Computed values

| crystal | space group | functional | remark | result |
|---|---|---|---|---|
| Y2CuAu3Ga4 | No. 115 | r²SCAN | - | E above hull 11 meV atom⁻¹; cohesion energy 4.00 eV per atom; electronic DOS g(EF) 0.42 per eV per atom; bare Sommerfeld coefficient 9.8 mJ/(mol K²); theoretical density 9.74 g/cm^3; energy of formation including the spin-orbit interaction -0.652 eV per atom |
| Ti3Pt3Al2 | P63/mcm | r²SCAN | - | E above hull 31 meV atom⁻¹; cohesion energy 5.75 eV per atom; electronic DOS g(EF) 0.48 per eV per atom; bare Sommerfeld coefficient 9.04 mJ/(mol K²); theoretical density 10.29 g/cm^3; energy of formation including the spin-orbit interaction -0.962 eV per atom |
| Sc10B2Br15 | No. 2 | r²SCAN | - | E above hull 0.0 meV atom⁻¹; cohesion energy 4.35 eV per atom; electronic DOS g(EF) 0.29 per eV per atom; bare Sommerfeld coefficient 18.4 mJ/(mol K²); theoretical density 4.15 g/cm^3 |
| MgAg2Ga | No. 225 | r²SCAN | - | E above hull 8 meV atom⁻¹; cohesion energy 2.69 eV per atom; electronic DOS g(EF) 0.20 per eV per atom; bare Sommerfeld coefficient 1.92 mJ/(mol K²); theoretical density 7.57 g/cm^3 |
| Rh5PtGa6 | Immm | r²SCAN | - | E above hull 39 meV atom⁻¹; cohesion energy 4.85 eV per atom; electronic DOS g(EF) 0.29 per eV per atom; bare Sommerfeld coefficient 8.0 mJ/(mol K²); theoretical density 11.35 g/cm^3; energy of formation including the spin-orbit interaction -0.677 eV per atom |
| BaLa2P | No. 166 | r2SCAN+rVV10 | - | E above hull 101 meV atom⁻¹; cohesion energy 4.37 eV per atom; electronic DOS g(EF) 0.51 per eV per atom; bare Sommerfeld coefficient 4.84 mJ/(mol K²); theoretical density 4.61 g/cm^3 |
| Ra2Yb(BO3)2 | No. 12 | r²SCAN | - | E above hull 0.0 meV atom⁻¹; cohesion energy 6.12 eV per atom; electronic DOS g(EF) 0.10 per eV per atom; bare Sommerfeld coefficient 2.6 mJ/(mol K²); theoretical density 7.63 g/cm^3; energy of formation including the spin-orbit interaction -2.987 eV per atom |
| Y2Ag3GeTe6 | C2/m | r2SCAN+rVV10 | - | E above hull 84 meV atom⁻¹; cohesion energy 3.77 eV per atom; electronic DOS g(EF) 0.34 per eV per atom; bare Sommerfeld coefficient 9.6 mJ/(mol K²); theoretical density 6.69 g/cm^3; energy of formation including the spin-orbit interaction -0.658 eV per atom |
| CrFe14Ga | No. 65 | r²SCAN | - | E above hull 29 meV atom⁻¹; cohesion energy 4.48 eV per atom; electronic DOS g(EF) 0.56 per eV per atom; bare Sommerfeld coefficient 21.3 mJ/(mol K²); theoretical density 7.86 g/cm^3 |
| Y4IrIn | F-43m | r²SCAN | - | E above hull 7 meV atom⁻¹; cohesion energy 4.99 eV per atom; electronic DOS g(EF) 0.55 per eV per atom; bare Sommerfeld coefficient 7.74 mJ/(mol K²); theoretical density 6.87 g/cm^3; energy of formation including the spin-orbit interaction -0.649 eV per atom |
| NaAgIrCl6 | No. 163 | r²SCAN | - | E above hull 34 meV atom⁻¹; cohesion energy 3.04 eV per atom; electronic DOS g(EF) 0.49 per eV per atom; bare Sommerfeld coefficient 10.44 mJ/(mol K²); theoretical density 4.30 g/cm^3; energy of formation including the spin-orbit interaction -0.965 eV per atom |
| FePdAs6 | No. 12 | r²SCAN | - | E above hull 0.0 meV atom⁻¹; cohesion energy 3.46 eV per atom; electronic DOS g(EF) 0.014 per eV per atom; bare Sommerfeld coefficient 0.24 mJ/(mol K²); theoretical density 6.84 g/cm^3 |
| Fe2NiRh | No. 139 | r²SCAN | - | E above hull 72 meV atom⁻¹; cohesion energy 4.97 eV per atom; electronic DOS g(EF) 0.80 per eV per atom; bare Sommerfeld coefficient 7.56 mJ/(mol K²); theoretical density 9.11 g/cm^3 |
| Ba7P3N | No. 63 | r2SCAN+rVV10 | - | E above hull 40 meV atom⁻¹; cohesion energy 3.82 eV per atom; electronic DOS g(EF) 0.27 per eV per atom; bare Sommerfeld coefficient 7.0 mJ/(mol K²); theoretical density 4.68 g/cm^3 |
| NbRu3 | I4/mmm | r²SCAN | - | E above hull 107 meV atom⁻¹; cohesion energy 6.42 eV per atom; electronic DOS g(EF) 0.95 per eV per atom; bare Sommerfeld coefficient 8.92 mJ/(mol K²); theoretical density 11.3 g/cm^3 |
| Dy4Ir7Ge6 | No. 229 | r²SCAN | 4f levels left out | E above hull 0.0 meV atom⁻¹; electronic DOS g(EF) 0.30 per eV per atom; bare Sommerfeld coefficient 11.9 mJ/(mol K²); theoretical density 13.89 g/cm^3; energy of formation including the spin-orbit interaction -0.955 eV per atom |